Calculated properties

Task: estimate the r²SCAN result for Co2Cs2PtTe6 (space group P21/c).
Answer: unit cell volume (22 atoms) 709.9 Å³

Task: estimate the r2SCAN+SOC result for Au3Li (space group P4/mmm).
Answer: cell volume V 65.03 Å³ and number of atoms in the cell 4

Q: What does rev-vdW-DF2 give for vacancy-ordered double perovskite Rb2SnBr6 (space group Fm-3m)?
A: The cell volume V (Z = 4) is 1224 Å³.

Q: What does GGA-PBEsol give for MgIrNi2C (space group P4/mmm)?
A: The cell volume V is 58.26 Å³, the number of atoms in the cell is 5 and the volume per atom is 11.65 Å³.

Q: What does r²SCAN give for La2RhCu (space group P21/m)?
A: The unit-cell volume is 194.8 Å³ and the number of formula units Z is 2.

Task: estimate the GGA-PBEsol result for LiCdSeCl (space group R3m).
Answer: unit-cell volume (hexagonal axes) 304.8 Å³, number of formula units Z 3 and volume per atom 25.40 Å³

Q: What does r2SCAN+U+rVV10 give for H2O5V2 (space group C2/m)?
A: The unit cell volume is 170.6 Å³ and the number of atoms in the cell is 18.

Task: estimate the r²SCAN result for ordered Sc0.125Ga0.875N (space group Cm).
Answer: unit-cell volume (32 atoms) 375.7 Å³ and volume per atom 11.74 Å³

Task: estimate the r2SCAN+rVV10 result for B2F2O3Pb (space group P-3).
Answer: cell volume V (16 atoms) 177.4 Å³ and volume per atom 11.09 Å³

Q: What does r2SCAN+rVV10 give for TaNb3N4 (space group R-3m)?
A: The volume of the conventional unit cell (hexagonal axes) is 261.4 Å³ and the number of formula units Z is 3.

Q: What does rev-vdW-DF2 give for IN2PTa2 (space group Pc)?
A: The conventional cell volume is 240.4 Å³ and the number of atoms in the cell is 12.

Q: What does r2SCAN+U give for ilmenite-type MnO3Zn?
A: The conventional cell volume (hexagonal axes) is 293.1 Å³ and the number of formula units Z is 6.

Q: What does r²SCAN give for B8Nb7S8Ti (space group P3m1)?
A: The volume of the conventional unit cell (24 atoms) is 337.7 Å³.

Task: estimate the r²SCAN result for In5Sn6 (space group C2/m).
Answer: cell volume (Z = 2) 613.8 Å³

Q: What does r²SCAN give for AlGa2O7P (space group Cm)?
A: The conventional cell volume (22 atoms) is 236.1 Å³.

Task: estimate the PET-MAD-S 1.6 (machine-learned potential) result for As3Ga4In6P6Sb (space group Pm).
Answer: volume of the unit cell 503.3 Å³, number of formula units Z 1 and volume per atom 25.16 Å³